Within r2SCAN+rVV10, C4H6Ag2Mo4N6O13 in P-1 is found to have an exfoliation energy E_exf with the layer frozen at its bulk geometry of 81.3 meV Å⁻², a bulk interlayer spacing of 9.14 Å and a closest interlayer contact distance of 1.64 Å.